Simulation summary

lithium tetrahydroberyllate (Li2BeH4) in R-3, rhombohedral by DFT (r2SCAN) -> unit cell volume (hexagonal axes) 1135 Å³, number of formula units Z 18
LuKSeTe in Pmm2, orthorhombic by DFT (PBE) -> unit cell volume (4 atoms) 170.4 Å³
zinc (Zn) in R-3m, rhombohedral by DFT (r2SCAN) -> unit cell volume (hexagonal axes) 131.4 Å³, number of atoms in the cell 9
InNi4Sc in Cmmm, orthorhombic by DFT (r2SCAN) -> unit cell volume 171.2 Å³, number of atoms in the cell 12